MACE-MPA-0 (machine-learned potential) predicts that Ta3NbCo12 in Im-3m has a unit cell volume of 390.0 Å³ and a number of formula units Z of 2.

hybrid DFT (HSE06) predicts that ordered Sr2Al0.5Ga2.5 in Amm2 has a unit cell volume of 573.3 Å³ and a number of atoms in the cell of 20.

r²SCAN+rVV10 predicts that BiGaTe2 in R-3m has a unit cell volume (hexagonal axes) of 363.4 Å³ and a number of formula units Z of 3.

optB86b-vdW predicts that antiperovskite Sr3SnO in Pm-3m has a unit cell volume (Z = 1) of 134.2 Å³ and a volume per atom of 26.84 Å³.

mBEEF predicts that Pb2CdTeO6 in Fm-3m has a unit cell volume (40 atoms) of 571.1 Å³.

r²SCANh predicts that Ag4HgGa3(SO4)8 in C2/m has a unit cell volume (96 atoms) of 1221 Å³.

DFT (PBEsol) predicts that Al2Te3 in I4_1md has a unit cell volume (Z = 4) of 693.1 Å³ and a volume per atom of 34.65 Å³.

r²SCAN+rVV10 gives InBF4 in Pnma a unit cell volume of 354.7 Å³ and a number of formula units Z of 4.

DFT (r2SCAN) predicts that ZrTaMn4 in R3m has a unit cell volume (hexagonal axes, 18 atoms) of 277.4 Å³.

r²SCAN+rVV10 predicts that C12H22N4 in P-1 has a unit cell volume (38 atoms) of 286.5 Å³.

HSE06+D3 gives AgZn2InTe4 in I-42m a unit cell volume (Z = 2) of 477.6 Å³.

PET-MAD-S 1.6 (machine-learned potential) gives Cs3AlF6 in I4/mmm a unit cell volume (20 atoms) of 400.1 Å³.

DFT (PBEsol) predicts that Cd2Zn5S7 in R3m has a unit cell volume (hexagonal axes, 42 atoms) of 870.6 Å³.

DFT (r2SCAN) gives La2NiSi2 in Cmcm a unit cell volume of 453.0 Å³ and a number of formula units Z of 4.

DFT (PBEsol) gives NiCuAg2 in C2/m a unit cell volume (Z = 2) of 110.8 Å³.

B3LYP gives ErPdSb in F-43m a unit cell volume (Z = 4) of 289.1 Å³.

DFT (PBEsol) gives Mn2W in I4/mmm (remark: doubtful: it relaxed to a cell whose proportions differ from the given one's by over 8%) a unit cell volume of 74.89 Å³ and a number of formula units Z of 2.

r²SCAN+rVV10 gives HfI2Cl2 in P2/c a unit cell volume (Z = 2) of 344.2 Å³.

r²SCAN+rVV10 predicts that W2O2Cl3F3 in Pm has a unit cell volume (10 atoms) of 201.6 Å³ and a volume per atom of 20.16 Å³.

DFT (PBEsol) predicts that Mn3Si in Fm-3m (remark: doubtful) has a unit cell volume (Z = 4) of 172.2 Å³.

DFT (r2SCAN) predicts that LiIn2Pb in P4/mmm has a unit cell volume of 98.48 Å³ and a number of atoms in the cell of 4.

r²SCAN+rVV10 predicts that WZ InP has a unit cell volume of 102.0 Å³ and a number of formula units Z of 2.

TM predicts that ordered Mg0.5Cd0.5S in P-4m2 has a unit cell volume of 94.76 Å³ and a number of atoms in the cell of 4.

DFT (r2SCAN) predicts that Sc5MgSi in P2_1/m has a unit cell volume of 323.4 Å³ and a number of formula units Z of 2.

WC predicts that FeB2 in P6/mmm has a unit cell volume (Z = 1) of 21.46 Å³ and a volume per atom of 7.155 Å³.

DFT (r2SCAN) predicts that TiTa2Mo5 in I4/mmm has a unit cell volume (Z = 2) of 257.9 Å³.

DFT (PBEsol) gives Zr2CrRh in Cmmm a unit cell volume of 268.0 Å³ and a number of formula units Z of 4.

HISS+SOC gives Sn4S3Se in Pmmm a unit cell volume of 200.1 Å³ and a number of formula units Z of 1.

rVV10 gives La2IBr5 in Cm a unit cell volume (16 atoms) of 527.9 Å³.

MACE-MPA-0 (machine-learned potential) predicts that Mg2ZrGeN4 in Cm has a unit cell volume (16 atoms) of 249.0 Å³.

DFT (PBE) gives CdZn4S5 in R3m a unit cell volume (hexagonal axes) of 642.0 Å³, a number of formula units Z of 3 and a volume per atom of 21.40 Å³.

HSE06+D3(BJ) predicts that LaBr3 in Cmcm has a unit cell volume (16 atoms) of 470.1 Å³.